Simulation summary

PbSrAs in Cmcm was studied in hybrid DFT (HSE06), where its DOS near EF (about ±0.2 eV) equals 0.311 states/eV per atom.

Al5Pd6Hf in Immm was studied in DFT (r2SCAN), where its reflectance at 450 nm equals 50 %, its reflectance at 550 nm equals 50 %, its reflectance at 633 nm equals 54 % and its reflectance at 650 nm equals 55 %.

Within r2SCAN+U, Ni2ZnO4 in I4_1/amd is found to have a ΔEf of -1.22 eV per atom.

a-Ni0.8P0.2 was studied in DFT (r2SCAN) (remark: a learned potential made the glass), where its mass per unit volume equals 8.20 g cm⁻³.